Calculations on hexagonal Ta4V2C3N3 (No. 189) with SevenNet-l3i5 (machine-learned potential) yield a volume of the conventional unit cell (12 atoms) of 125.1 Å³ and a volume per atom of 10.43 Å³.